1. tetragonal Al₃Au₄InLa₂ (P4̄m2): DFT (r2SCAN) σ_abs/V for a small spherical nanoparticle in water at λ = 400–700 nm 24 μm²/μm³, σ_abs/V for a small spherical nanoparticle in water at λ = 700–1350 nm 6.4 μm²/μm³
2. orthorhombic GaSr₂Te₅Y (Cmc2₁): r²SCAN+rVV10 energy above the ground-state hull 9 meV/atom, cohesive energy of the solid 4.12 eV/atom, ρ 5.44 g/cm^3, E_form (SOC) -1.472 eV/atom
3. monoclinic BrHIRb (Pm): r²SCAN+rVV10 average net Bader charge per Rb atom 0.85 e, average net Bader charge per H atom 0.20 e, average net Bader charge per I atom -0.56 e, average net Bader charge per Br atom -0.49 e
4. tetragonal Al₄Au₃Y₂Zn (P4̄m2): DFT (r2SCAN) width of the hyperbolic region 0.00 eV, average imaginary part of the interband relative permittivity (800–2500 nm) 26
5. Sn2Si3Ge3 (Pm): PET-OMat-S (machine-learned potential) G_H 38.58 GPa, Hill-averaged Young's modulus 94.62 GPa, maximum zone-centre phonon frequency ω_max of the modelled cell 375.2 1/cm, mixing energy relative to SnGe₃ and SnSi₃ in the Pmn21 structure 16.70 meV/atom, VRH Poisson's ratio 0.226, Vickers hardness predicted by an empirical model 5.825 GPa
6. tetragonal Ag₄InSc₅ (P4/mmm), (001) in-plane biaxial strain of +1.5%: DFT (r2SCAN) strain component in the direction normal to (001) -1.852 %
7. YAg (Pm-3m): DFT (r2SCAN) partial DOS of Y 4d states at E_F per eV and Y atom 0.77, partial DOS of Ag 4d states at E_F per eV and Ag atom 0.054
8. orthorhombic Na₂Rb₂Te₄Ti (C222): DFT-LDA (remark: doubtful) effective mass of electrons 1.52 m_0
9. orthorhombic OSn (Pca2₁), [100] axis strained uniaxially by -1.5%: r²SCAN+rVV10 photon energy at which the absorption coefficient reaches 10 μm⁻¹ 2.876 eV, reflectivity R(λ = 589 nm) 23.66 %, real part of the complex refractive index at 589 nm 2.894, extinction coefficient at 589 nm 0.000, real part of the complex refractive index at 193 nm 1.524, extinction coefficient at 193 nm 1.250; vs experiment: unstrained OSn (P4/nmm): refractive index 2.78 (at 589 nm)
10. orthorhombic O₄SiSn (Cmmm), (001) in-plane biaxial strain of -3%: QSGW theoretical minimum direct band gap 6.210 eV
11. monoclinic Ca₉CdO₁₀ (C2/m), Cd self-interstitial, optimal growth conditions for forming the defect: r²SCAN with HSE06 band edges (remark: further charges may be stable) formation energy at the VBM for charge state +1 5.55 eV, formation energy at the VBM for charge state 0 9.86 eV
12. monoclinic Au₂Ca₂Sn (C2/c): DFT (r2SCAN) ρλ figure of merit along the worst transport axis 49.5 ×10⁻¹⁶ Ω m²
13. (31̄2̄4)-oriented rhombohedral Li₆N₁₄Ta₇ surface (R3̄): DFT (r2SCAN) specific surface energy 0.91 J m-2
14. hexagonal NSnY₂ (P6₃/mmc): DFT (r2SCAN) partial DOS of Y 4d states at E_F per eV and Y atom 0.45, partial DOS of Sn 5s states at E_F per eV and Sn atom 0.015, partial DOS of Sn 5p states at E_F per eV and Sn atom 0.17, partial DOS of N 2p states at E_F per eV and N atom 0.026
15. tetragonal GeMnO₄ (I4₁md): r²SCAN+U band gap pressure coefficient 26.0 meV/GPa, theoretical band gap volume deformation potential -6.41 eV, theoretical direct band gap deformation potential ∂E_g,dir/∂ln V -6.13 eV, d ln M/d ln V 0.51, B 247 GPa
16. trigonal B₆C₆CaLi₃ (P3̄1m): DFT (r2SCAN) ω_log (r2SCAN) 60.0 meV, clean-limit London penetration depth (r2SCAN) 84 nm, clean-limit coherence length (r2SCAN) 10 nm, relative spread of the superconducting gap Δ_k across the Fermi surface in r2SCAN 138 %, λ⟨ω²⟩ (r2SCAN) 5051 meV²
17. monoclinic Au₃Bi₂Ga₂ (C2/m): DFT (r2SCAN) cell volume per atom 24.1 Å3/atom
18. hexagonal CaGa₂P₂ (P6₃/mmc), P-site Si, optimal growth conditions for forming the defect: r²SCAN with HSE06 band edges formation energy at the VBM for charge state 0 0.42 eV, formation energy at the VBM for charge state -1 0.43 eV
19. tetragonal Al₃CoIr₂ (P4/mmm): DFT (PBEsol) elastic stiffness constant C13 152.4 GPa, elastic stiffness constant C33 386.1 GPa, elastic stiffness constant C44 141.4 GPa, maximum site-projected spin moment 0.316 μB, VRH Poisson's ratio 0.260, longitudinal acoustic velocity (polycrystalline average) 5.939 km s⁻¹
20. orthorhombic FePt₃Rh (Cmcm): DFT (r2SCAN) Fe spin moment magnitude (with SOC) 3.48 μB, Rh spin moment magnitude (with SOC) 0.88 μB, Pt spin moment magnitude (with SOC) 0.35 μB, total spin moment (SOC included) 5.24 μB per formula unit
21. triclinic Br₈Fe₇O₁₈Sb₁₀ (P1̄): r²SCAN+U+rVV10 shear modulus G 14 GPa, elastic modulus 37 GPa
22. orthorhombic GaIr₃La₄ (Pmm2), Ir-site Fe (site 2 of 3), substituted fraction x = 1/12: DFT (PBEsol) density of states within about 0.4 eV of the Fermi energy 0.797 states/eV per atom, degree of spin polarisation around E_F -6.69 %, total spin moment per cell 2.196 μB, maximum site-projected spin moment 2.071 μB
23. CaMn6AlGe5 (Cm): DFT (r2SCAN) formation energy per atom -0.22 eV/atom
24. Sc2Ag (I4/mmm): DFT (r2SCAN) imaginary part of the interband dielectric function at 0.5 eV 44, imaginary part of the interband dielectric function at 0.75 eV 27, imaginary part of the interband dielectric function at 1 eV 19, imaginary part of the interband dielectric function at 1.25 eV 18, imaginary part of the interband dielectric function at 1.5 eV 17, imaginary part of the interband dielectric function at 2 eV 16